- cubic CdPo (cadmium polonide) [#216]: r2SCAN+rVV10 energy above hull 0.0 meV/atom, cohesive energy 2.19 eV/atom, states at Fermi level 0.002 per eV per atom, unenhanced Sommerfeld coefficient 0.012 mJ/(mol K²), density 7.08 g/cm³, formation energy with spin-orbit coupling -0.223 eV/atom [observed: density = 7.2 g/cm³ (sphalerite)]
- orthorhombic W2NbB4 [#71]: r2SCAN meta-GGA energy above hull 8 meV/atom, cohesive energy 7.27 eV/atom, states at Fermi level 0.30 per eV per atom, unenhanced Sommerfeld coefficient 5.04 mJ/(mol K²), density 12.14 g/cm³, formation energy with spin-orbit coupling -0.518 eV/atom
- tetragonal SnAg2LaGe [#107]: r2SCAN meta-GGA energy above hull 11 meV/atom, cohesive energy 3.84 eV/atom, states at Fermi level 0.24 per eV per atom, unenhanced Sommerfeld coefficient 2.85 mJ/(mol K²), density 7.96 g/cm³, formation energy with spin-orbit coupling -0.483 eV/atom
- monoclinic Pd4Ti2HfAs4 [#6]: r2SCAN meta-GGA energy above hull 35 meV/atom, cohesive energy 4.73 eV/atom, states at Fermi level 0.16 per eV per atom, unenhanced Sommerfeld coefficient 4.3 mJ/(mol K²), density 8.78 g/cm³, formation energy with spin-orbit coupling -0.764 eV/atom